Simulation summary

* HfPt₂Au (#123): hybrid DFT (HSE06) cell volume V (Z = 1) 67.26 Å³
* PtAu (#194): MACE-MPA-0 (machine-learned potential) cell volume V 66.98 Å³, number of atoms in the cell 4
* ordered Mg₀.₅Cd₀.₅Se (#115): DFT-PBEsol cell volume V (4 atoms) 108.4 Å³
* MnAu₄Zn₃ (#123): MACE-MPA-0 (machine-learned potential) (remark: not the ground state) cell volume V 130.6 Å³, number of atoms in the cell 8, volume per atom 16.33 Å³
* SrGaNbO₅ (#15): SevenNet-0 (machine-learned potential) cell volume V (Z = 4) 455.2 Å³
* CuNbCO₅ (#14): r2SCAN+rVV10 cell volume V (Z = 4) 339.8 Å³
* Zn₂InCrS₅ (#7): r2SCAN+rVV10 cell volume V 745.6 Å³, number of atoms in the cell 36
* Hf₃Ru₃Ge₂Si (#189): r2SCAN+SOC cell volume V 142.9 Å³, number of atoms in the cell 9
* Na₂InClBr₂ (#156): DFT-PBE cell volume V (6 atoms) 175.1 Å³
* ScTi₂Se₆ (#12): r2SCAN+rVV10 cell volume V (18 atoms) 407.9 Å³
* C15 ZrMo2 (Fd-3m): DFT (r2SCAN) cell volume V 438.5 Å³, number of atoms in the cell 24
* InAl2N3 (P-3m1): DFT (LDA) cell volume V (Z = 2) 137.7 Å³
* ZnTe (F-43m): PBEsol+D3 cell volume V 216.1 Å³, number of formula units Z 4, volume per atom 27.01 Å³
* Pb5SnTe6 (C2/m): GFN1-xTB (tight binding) cell volume V 700.9 Å³, number of atoms in the cell 24, volume per atom 29.21 Å³
* Ge₂Si (#139): GFN1-xTB (tight binding) (remark: doubtful: it relaxed to a cell whose proportions differ from the given one's by over 8%) cell volume V (Z = 2) 126.8 Å³
* TaNiCu (P-6m2): r2SCAN+rVV10 cell volume V (Z = 1) 38.93 Å³, volume per atom 12.98 Å³
* YZnAsO (#166): DFT-PBEsol cell volume V (hexagonal axes, 24 atoms) 407.6 Å³, volume per atom 16.98 Å³
* Hf₄P (#221): M06-SX cell volume V 111.5 Å³, number of atoms in the cell 5, volume per atom 22.30 Å³
* InGaAl6B4As12 (P1): DFT-PBE cell volume V (24 atoms) 493.7 Å³
* Hf8RuTe6 (Pmmn): DFT (r2SCAN) cell volume V (Z = 2) 759.3 Å³
* ZrTaC₂ (#99): BEEF-vdW cell volume V 144.8 Å³, number of formula units Z 3
* C15 LaRh2 (Fd-3m): DFT-PBE cell volume V 456.2 Å³, number of formula units Z 8, volume per atom 19.01 Å³
* Rb₃Tb₃ZrS₈ (#166): r2SCAN+rVV10 cell volume V (hexagonal axes) 1263 Å³, number of atoms in the cell 45
* Cs₂Mg₈Te₉ (#221): r2SCAN+rVV10 cell volume V 2018 Å³, number of formula units Z 3
* Bi2InO4F (C2/m): DFT-PBEsol cell volume V 221.4 Å³, number of atoms in the cell 16
* TiTaC₂ (#164): r2SCAN+rVV10 cell volume V (12 atoms) 127.7 Å³, volume per atom 10.64 Å³
* MgHgS₂ (#156): hybrid DFT (HSE06) cell volume V 97.27 Å³, number of formula units Z 1
* TaO₂I (#63): r2SCAN+rVV10 cell volume V (Z = 4) 304.6 Å³, volume per atom 19.04 Å³
* SnGeSi₂C₄ (#6): PET-MAD-S 1.6 (machine-learned potential) cell volume V 97.33 Å³, number of formula units Z 1
* delafossite CuInO₂ (#166): PW91 cell volume V (hexagonal axes) 170.9 Å³, number of atoms in the cell 12
* AgScSe2 (R-3m): DFT-PBE cell volume V (hexagonal axes) 267.4 Å³, number of formula units Z 3
* Ag₃CuSn₄ (#164): DFT-PBE cell volume V (8 atoms) 181.8 Å³, volume per atom 22.73 Å³